DFT results

crystal; space group; functional; result
Cu₅Mo; P4/mmm, #123; r²SCAN; "interband ε2 (0.5 eV) 80; interband ε2 (0.75 eV) 77; interband ε2 (1 eV) 35; interband ε2 (1.25 eV) 25; interband ε2 (1.5 eV) 23; interband ε2 (2 eV) 16"
PS₅Ti₄; C2/m, #12; r²SCAN; "interband ε2 (3 eV) 8.2; interband ε2 (5 eV) 7.8"